crystal; symmetry; theory; result
Mg5 Ni1 Pd4; P4/mmm, tetragonal; r2SCAN; "energy above hull 16 meV/atom; cohesive energy 3.55 eV/atom; states at Fermi level 0.30 per eV per atom; unenhanced Sommerfeld coefficient 7.1 mJ/(mol K²); density 6.58 g/cm³"
Na3Mn2O6; C2; r2SCAN+U; "energy above hull 90 meV/atom; states at Fermi level 0.31 per eV per atom; unenhanced Sommerfeld coefficient 8.1 mJ/(mol K²); density 3.71 g/cm³"
Mg3 O2 Sc9; P-3m1, trigonal; r2SCAN; "energy above hull 36 meV/atom; cohesive energy 4.28 eV/atom; states at Fermi level 0.83 per eV per atom; unenhanced Sommerfeld coefficient 27.3 mJ/(mol K²); density 3.04 g/cm³"
B2 Co2 Mg1; I4/mmm, tetragonal; r2SCAN; "energy above hull 13 meV/atom; cohesive energy 4.94 eV/atom; states at Fermi level 0.21 per eV per atom; unenhanced Sommerfeld coefficient 2.50 mJ/(mol K²); density 5.65 g/cm³"